First-principles data

## Hf19.5Sc16.6O63.9 glass
r2SCAN+rVV10 results
remark: a learned potential made the glass; this method failed its lab check; its conductivities tend to be low
kAF (T = 100 K): 0.411 W/m-K
kAF (T = 150 K): 0.596 W/m-K
kAF (T = 200 K): 0.734 W/m-K
kAF (T = 250 K): 0.832 W/m-K
kAF (T = 400 K): 0.986 W/m-K
kAF (T = 500 K): 1.03 W/m-K

## SrNiCuGa in R3m, #160
SCAN results
ΔEf: -0.35 eV/atom

## Na2PtH4 in I4/mmm, #139, conduction electrons
r2SCAN + SOC results
peak relaxation-time-normalized power factor at 900 K with S at least 100 μV K⁻¹ in absolute value: 17 ×10¹⁰ W/(m K² s)

## MnAu in P4/mmm, #123
DFT-r2SCAN results
number of 3d electrons per manganese atom in filled states: 5.5
EF-referenced center of mass of the occupied Mn 3d partial DOS: -3.55 eV
number of 5d electrons per gold atom in filled states: 9.7
EF-referenced center of mass of the occupied Au 5d partial DOS: -5.20 eV

## K2MnP2S6 in P2_1/c, #14
r2SCAN+rVV10 results
upper limit of the phonon spectrum: 637 cm⁻¹
highest zone-center longitudinal optical phonon frequency: 636 cm⁻¹
mean vibrational frequency: 229 cm⁻¹
Debye temperature θD from the average phonon frequency: 439 K
maximum phonon gap width Δω_max: 98 cm⁻¹
ZPE: 42.5 meV atom⁻¹

## Sc3IrAg2 in Cmmm
DFT-r2SCAN results
unscreened free-electron (Drude) plasma energy: 4.37 eV
lowest bare plasma energy over all polarisations: 3.96 eV
lowest bulk plasmon energy: 11.64 eV
plasmonic quality factor −ε1/ε2 at 633 nm: 0.39
solar absorptivity of the opaque material: 42 %
T_vis of a 10 nm film: 48 %

## Mg2AsN3 in Cmc2_1, #36, antisite nitrogen on the arsenic sublattice
DFT-HSE06 results
transition level (4+/3+) above Ev: 0.03 eV
transition level (4+/3+) below Ec: 4.07 eV
donor level (+/0) above Ev: 1.27 eV
donor level (+/0) below Ec: 2.84 eV
acceptor level (0/-) above Ev: 3.04 eV
acceptor level (0/-) below Ec: 1.06 eV

## YNiZnSi2 in I-4m2
DFT-r2SCAN results
reflectance at 450 nm: 47 %
reflectance at 550 nm: 43 %
reflectance at 633 nm: 51 %
reflectance at 650 nm: 53 %

## TiMo3 in Immm, #71
DFT-r2SCAN results
bulk modulus: 226 GPa

## CoFeP4O12 in C2/c, #15, phosphorus 2p core state, reference: CoP, in space group 62
DFT-r2SCAN results
core-electron binding energy (CEBE) measured from the VB top: 134.86 eV
initial-state BE shift: 2.70 eV

## B20 RuGe in P2_13, #198, [001] axis strained by -3%, remaining dimensions unchanged
SOGGA results
lowest zone-center optical phonon frequency (negative if imaginary): 120.0 cm⁻¹

## Sn2Ta2O7 in Fd-3m, holes
r2SCAN + SOC results
remark: The undoped crystal's own electrons and holes change the coefficient by 10 μV/K or more up to 10¹⁸ per cm³ at 900 K, and the second set's often at heavier doping and lower temperature too. Those values hang on the gap, and on giving electrons and holes the same relaxation time. r2SCAN usually makes a gap too narrow. HSE06 gives these bands a gap of 2.27 eV; The holes are so heavy that they may hop rather than move in bands, which the calculation assumes
peak τ-scaled power factor σS²/τ at 300 K: 13 ×10¹⁰ W/(m K² s)
peak τ-scaled power factor σS²/τ at 600 K: 10 ×10¹⁰ W/(m K² s)
peak τ-scaled power factor σS²/τ at 900 K: 7.9 ×10¹⁰ W/(m K² s)

## CaPd2Zn3 in Cmcm, #63
DFT-r2SCAN results
interband imaginary permittivity ε″ at 0.5 eV: 108
interband imaginary permittivity ε″ at 0.75 eV: 51
interband imaginary permittivity ε″ at 1 eV: 31
interband imaginary permittivity ε″ at 1.25 eV: 22
interband imaginary permittivity ε″ at 1.5 eV: 15
interband imaginary permittivity ε″ at 2 eV: 11

## SrAu6Ge(11-20) surface in R-3m, #166, 17.1 Å thick layer
v2-sregTM results
near-Fermi-level density of states (DOS, window half-width ≈ 0.2 eV): 0.296 states/eV per atom

## U(BH4)3 in Fm-3c
DFT-HSE06 results
theoretical E_gap: 2.40 eV

## ordered Mg0.4Hg0.2Zn0.4O in R3m, #160
HSEsol+SOC results
average electron effective mass: 0.32 m₀

## Ni2TaAl in Fm-3m, #225
DFT-r2SCAN results
volume: 13.1 Å3/atom

## Mg3NBr in R3m
DFT-r2SCAN results
volume: 18.1 Å3/atom

## FrGaO2 in I-42d
PET-MAD-S 1.6 (machine-learned potential) results
volume: 18.8 Å3/atom

## Cs2HfAt6 in Fm-3m, #225
DFT-HSE06 results
theoretical E_gap: 2.55 eV

## TaRhTe2 in P2_1/c, #14
r2SCAN+rVV10 results
N(EF) including spin-orbit coupling: 0.17 per eV per atom

## Rb3Hg4F12 in Im-3
DFT-r2SCAN results
Hg-5d N(EF) per eV per Hg atom: 0.48
F-2p N(EF) per eV per F atom: 0.27

## BaMg2Zn in R3m, #160
DFT-r2SCAN results
N(EF): 0.62 per eV per atom

## ordered Mg0.5Cd0.5O in Cm, #8, lithium-for-cadmium substitution, Wyckoff position 2a at (0.75, 0, 0.23), chemical potentials most favourable to the defect
r2SCAN with HSE06 band edges results
formation energy at the VBM for charge state +1: 1.43 eV
formation energy at the VBM for charge state 0: 1.47 eV
formation energy at the VBM for charge state -1: 2.51 eV

## LiHfIrGe in F-43m, #216, [001], [110] shear strain component = +1.5%
DFT-r2SCAN results
lowest zone-center optical phonon frequency (negative if imaginary): 156.8 cm⁻¹
⟨ε∞⟩: 15.50
long-wavelength index of refraction (isotropic average): 3.937

## TiNi2Si3 in R3m, #160, P = 4.5 GPa
DFT-r2SCAN results
volume: 13.3 Å3/atom

## Ag2Zn3 in P-3m1
DFT-HSE06 results
lowest zone-center optical phonon frequency (negative if imaginary): 51.60 cm⁻¹

## Ti3Pd3GeSi2 in P-62m, #189
DFT-r2SCAN results
real permittivity ε′ at 633 nm: 0.15
imaginary part of the dielectric function at 633 nm: 21

## zinc-blende CoN(110) surface, CoN-terminated, with CoN beneath
DFT-r2SCAN results
electron work function: 5.07 eV

## Cs4AgAuI2 in P2/m
r2SCAN+rVV10 results
EFG Vzz (Ag): 0.26 ×10²¹ V/m²
EFG asymmetry parameter η at the Ag site: 0.77

## LaAuBi2 in I4/mmm, #139
r2SCAN+rVV10 results
plasma frequency: 4.03 eV
root-mean-square Fermi velocity: 6.21 ×10⁵ m/s
ρλ: 23.1 ×10⁻¹⁶ Ω m²
lowest free-carrier plasma energy: 2.06 eV
maximum plasma frequency: 4.72 eV
ρλ product along the best axis: 18.1 ×10⁻¹⁶ Ω m²

## B3 BeSe
DFT-r2SCAN results
bulk modulus: 80 GPa
measured: bulk modulus 92.2 GPa